DFT results

According to HSE06 with r2SCAN's spin-orbit shift, 1L-zirconium diselenide/1L-hafnium nitride bromide has a calculated Eg(bottom layer) of 2.972 eV and a calculated Eg(top layer) of 1.075 eV.

At the HSE06 with r2SCAN's spin-orbit shift level, 1L-lanthanum oxychloride/1L-WSSe shows a calculated Eg(bottom layer) of 1.90 eV and a calculated Eg(top layer) of 5.90 eV.

At the HSE06 with r2SCAN's spin-orbit shift level, CdI2 on PbFI shows a calculated Eg(bottom layer) of 2.77 eV and a calculated Eg(top layer) of 3.12 eV.

At the HSE06 with r2SCAN's spin-orbit shift level, 1L-germanium monosulfide/1L-zirconium triselenide shows a calculated Eg(bottom layer) of 1.222 eV and a calculated Eg(top layer) of 2.380 eV.